formula  space group  theory  result
ThCr2Si2  I4/mmm  r²SCAN  DOS at the Fermi level (SOC included) 0.33 per eV per atom
Co$_2$PbKCl$_8$  R$\bar{3}$, rhombohedral  r²SCAN+U+rVV10  DOS at the Fermi level (SOC included) 0.42 per eV per atom
HfZrAl2  Amm2  r²SCAN  DOS at the Fermi level (SOC included) 0.55 per eV per atom; atomization energy per atom with SOC 5.18 eV per atom
Bi$_3$Pd$_4$Ca$_2$  Cmce, orthorhombic  r²SCAN  DOS at the Fermi level (SOC included) 0.35 per eV per atom
Hf$_2$ScN$_2$  Immm, orthorhombic  r²SCAN  DOS at the Fermi level (SOC included) 0.47 per eV per atom; atomization energy per atom with SOC 6.72 eV per atom
NiMnSb$_2$  P$\bar{3}$m1, trigonal  r²SCAN  DOS at the Fermi level (SOC included) 0.57 per eV per atom
ZrTa2Mo  Immm  r²SCAN  DOS at the Fermi level (SOC included) 0.99 per eV per atom
PtPd$_4$Mg  Cmmm, orthorhombic  r²SCAN  DOS at the Fermi level (SOC included) 1.04 per eV per atom
In$_3$CuSb$_2$Te$_2$  P$\bar{4}$m2, tetragonal  r²SCAN+rVV10  DOS at the Fermi level (SOC included) 0.007 per eV per atom
SnLa$_4$As$_2$Te  P2/m, monoclinic  r²SCAN+rVV10  DOS at the Fermi level (SOC included) 0.23 per eV per atom
MnI2Br5  I4  r²SCAN+rVV10  DOS at the Fermi level (SOC included) 0.20 per eV per atom
Mn2PdAu2  C2/m  r²SCAN  DOS at the Fermi level (SOC included) 0.34 per eV per atom
BiIn$_2$Pd$_5$  I4/mmm, tetragonal  r²SCAN  DOS at the Fermi level (SOC included) 0.38 per eV per atom
CoHf$_3$C  Cmcm, orthorhombic  r²SCAN  DOS at the Fermi level (SOC included) 0.53 per eV per atom; atomization energy per atom with SOC 6.63 eV per atom
Bi$_3$Y$_{10}$Sb$_3$  P$\bar{6}$2m, hexagonal  r²SCAN+rVV10  DOS at the Fermi level (SOC included) 0.59 per eV per atom
Sn$_2$Ru  I4/mcm, tetragonal  r²SCAN  DOS at the Fermi level (SOC included) 0.58 per eV per atom